## InAgSiS4 [I-4]
r2SCAN results
magnetic moment: 0.00 μB/formula unit

## CuMn4SbTe3 [Cm]
r2SCAN+rVV10 results
magnetic moment per formula unit: 0.00 μB

## FeI2 [P-3m1]
LDA results
magnetic moment: 0.00 μB per formula unit

## AgHgCO3F [P-6]
r2SCAN results
total spin moment: 0.00 μB/formula unit

## MgZnB2O5 [P-1]
HSE06 results
total magnetic moment: 0.00 μB per formula unit

## BiP2O6F [P-1]
r2SCAN+rVV10 results
total spin moment per formula unit: 0.00 μB

## Mn3LiKO6 [C2]
r2SCAN results
remark: doubtful: the run may have ended in a false, metastable or unconverged electronic or spin state; another spin order may be lower
total spin moment per formula unit: 5.00 μB

## PtCo2Nb [Fm-3m]
r2SCAN+SOC results
remark: another spin order may be lower
total spin moment: 3.58 μB/formula unit

## IrFe5 [Amm2]
LDA results
remark: doubtful
M_tot per f.u.: 0.01 Bohr magnetons

## NpRbF6 [R-3]
r2SCAN results
total spin moment: 2.0 μB/formula unit

## Hf2BaO5 [Cmmm]
r2SCAN results
total spin moment: 0.00 μB per formula unit

## V2P3O10 [P21/m]
r2SCANh results
net moment: 0.00 μB/formula unit

## IrLi8O6 [R-3]
r2SCAN results
magnetic moment per formula unit: 0.00 μB

## VHfO4 [C2/m]
r2SCAN+U results
remark: the magnetic order is undecided
magnetic moment: 1.00 μB per formula unit

## FeCd6 [Cmcm]
mBEEF results
remark: another spin order may be lower
magnetic moment: 2.45 μB per formula unit

## LiNaO [P63/mmc]
vdW-DF3-opt2 results
total moment μ_tot: 0.00 μB per formula unit

## CrNaO2 [C2/m]
PBE results
M_tot per f.u.: 0.00 Bohr magnetons

## Fe8Sn [I4/mmm]
HSE06 results
magnetic moment: 22.06 μB/formula unit

## LiPdS [Cmme]
r2SCAN results
total spin moment: 0.00 μB/formula unit

## Ni2RuFe [Fm-3m]
PBE results
remark: not the ground state; doubtful
magnetic moment: 1.92 μB/formula unit

## Rb2P3 [Fddd]
r2SCAN results
magnetic moment per formula unit: 0.00 μB

## Ti2CsOSe2 [P4/mmm]
r2SCAN results
magnetic moment per formula unit: 0.00 μB

## AgVO2F2 [P21/m]
r2SCAN results
magnetic moment: 0.00 μB/formula unit

## HgZnS2 [R3m]
r2SCAN+rVV10 results
net magnetic moment: 0.00 μB per formula unit